According to r2SCAN, AlCuGeSe₄ (space group I4̄, #82) (at a temperature of 600 K) has a median heat-carrier MFP of 56 nm, a v_median of heat-carrying phonons of 2.3 km/s and a median τph (heat carriers) of 22 ps.
At the r2SCAN level, HfCu₂Sr₂Se₅ (space group C2/m, #12) shows a density ρ of 6.22 g/cm^3, a decomposition energy ΔEd (compound minus competing phases) of 12 meV atom⁻¹ and a cohesive energy Ec of 4.50 eV atom⁻¹.